Task: estimate the r²SCAN + SOC result for positive charge carriers (holes) in rocksalt GeSe (space group Fm-3m) (remark: The undoped crystal's own electrons and holes change the coefficient by 10 μV/K or more up to 10¹⁸ per cm³ at 300 K, up to 10¹⁹ at 600 K and up to 10¹⁹ at 900 K, and the second set's often at heavier doping and lower temperature too. Those values hang on the gap, and on giving electrons and holes the same relaxation time. r2SCAN usually makes a gap too narrow. HSE06 gives these bands a gap of 0.14 eV).
Answer: thermopower S with 1e+18 carriers/cm³ at 300 K 106 μV K⁻¹, thermopower S with 1e+19 carriers/cm³ at 300 K 84 μV K⁻¹ and thermopower S with 1e+20 carriers/cm³ at 300 K 41 μV K⁻¹

Q: What does r2SCAN give for LaPdAu11 intermetallic (space group C2/m)?
A: The maximum ρλ over the transport axes is 29.4 ×10⁻¹⁶ Ω m².

Q: What does r2SCAN give for EuMgCdAs2 (europium magnesium cadmium arsenide) (space group P3m1)?
A: The electric field gradient Vzz at Eu is 0.22 ×10²¹ V/m², the asymmetry parameter η of the Eu EFG tensor is 0.00, the modulus of the europium nuclear quadrupole coupling e²Qq/h is 4.71 MHz, the highest-frequency Eu NQR line is 1.41 MHz, the electric field gradient Vzz at Mg is 0.16 ×10²¹ V/m² and the asymmetry parameter η of the Mg EFG tensor is 0.00.

Task: estimate the r²SCAN+rVV10 result for C30H2F20O4Pt (space group P-1).
Answer: electric field gradient Vzz at H 2.91 ×10²¹ V/m², asymmetry parameter η of the H EFG tensor 0.15, modulus of the hydrogen nuclear quadrupole coupling e²Qq/h 0.201 MHz and highest-frequency H NQR line 0.158 MHz

Task: estimate the r²SCAN+rVV10 result for ScGe(001) (Cmcm) on InSe(0001) (P-6m2).
Answer: closest atomic contact across the interface 2.80 Å and interface dipole potential -0.56 eV

Task: estimate the r²SCAN+U shifted to the HSE06 gap result for Mg2ScWO6 (space group P1).
Answer: theoretical absorption onset energy minus bandgap 0.08 eV, direct-transition absorption onset at α = 10 × 10⁴ cm⁻¹ 4.46 eV, direct absorption coefficient at 589 nm 2.4 per μm and ideal solar conversion efficiency of a 0.5 micron thick PV cell without phonon-assisted absorption 17.3 %

Task: estimate the r2SCAN result for Y2MgAl3 (space group P63/mmc).
Answer: Im ε_inter at ħω = 3 eV 16 and Im ε_inter at ħω = 5 eV 6.1

Task: estimate the r2SCAN result for La2Rh3InGe4 (lanthanum rhodium indium germanide) (space group P-4m2).
Answer: single-crystal elastic constant C11 174 GPa, single-crystal elastic constant C12 80.4 GPa, single-crystal elastic constant C13 97.3 GPa, single-crystal elastic constant C33 183 GPa, single-crystal elastic constant C44 46.8 GPa and single-crystal elastic constant C66 18.7 GPa